Simulation summary

Within r2SCAN+rVV10, BeO (11-20) with a Ru7B3 (11-20) overlayer is found to have a minimum atom–atom distance between film and substrate of 1.54 Å and an interface dipole of 1.26 eV.
Within r2SCAN+rVV10, Ca3GeO (110) with a ZrTe (11-20) overlayer is found to have a minimum atom–atom distance between film and substrate of 1.97 Å and an interface dipole of 0.498 eV.
Si (110) with a ZnAl2O4 (100) overlayer, lattice match 3 was studied in r2SCAN+rVV10, where its minimum atom–atom distance between film and substrate equals 1.68 Å and its interface dipole equals 1.02 eV.
Within r2SCAN+rVV10, Ti (0001) with a Fe3Al (111) overlayer is found to have a minimum atom–atom distance between film and substrate of 2.16 Å.
cubic PbTiO3 (100) with a TaB2 (10-12) overlayer was studied in r2SCAN+rVV10, where its minimum atom–atom distance between film and substrate equals 1.98 Å and its interface dipole equals 0.03 eV.
Within r2SCAN+rVV10, Pm-3n Nb3Sn(110) on Ia-3 Dy2O3(110) is found to have a minimum atom–atom distance between film and substrate of 1.97 Å and an interface dipole of 1.82 eV.
Within r2SCAN+rVV10, trigonal La2O3 (0001) with an Al (111) overlayer, lattice match 3 is found to have a minimum atom–atom distance between film and substrate of 1.83 Å and an interface dipole of 1.55 eV.
P-6m2 TaN(10-10) on Cmcm SnSe(010) was studied in r2SCAN+rVV10, where its minimum atom–atom distance between film and substrate equals 2.97 Å and its interface dipole equals 0.93 eV.
t-HfO2 (001) with a Ta (100) overlayer was studied in r2SCAN+rVV10, where its minimum atom–atom distance between film and substrate equals 2.01 Å and its interface dipole equals -0.27 eV.
Within r2SCAN+rVV10, Fm-3m Pd(100) on I4/mmm Ba2ZnN2(001) is found to have a minimum atom–atom distance between film and substrate of 2.09 Å and an interface dipole of 3.35 eV.
Within r2SCAN+rVV10, InP (100) with an InAs (100) overlayer, lattice match 2 is found to have a d_min across the interface of 2.55 Å.
Within r2SCAN+rVV10, P-62m Yb3Si5(10-10) on P63/mmc SrIn2P2(0001) is found to have a minimum atom–atom distance between film and substrate of 2.61 Å and an interface dipole of -0.962 eV.
Within r2SCAN+rVV10, SrO2 (001) with a LaTe (100) overlayer is found to have a minimum atom–atom distance between film and substrate of 2.11 Å and an interface dipole of -0.13 eV.
Within r2SCAN+rVV10, GdScO3 (001) with a SrNbO3 (100) overlayer is found to have a minimum atom–atom distance between film and substrate of 2.07 Å and an interface dipole of 0.22 eV.
Cu2WS4 (001) with a Pd3Sn (100) overlayer was studied in r2SCAN+rVV10, where its minimum atom–atom distance between film and substrate equals 2.46 Å and its interface dipole equals 0.21 eV.
Within r2SCAN+rVV10, Ca3SnO (100) with a Li (100) overlayer, lattice match 2 is found to have a minimum atom–atom distance between film and substrate of 1.90 Å and an interface dipole of 1.50 eV.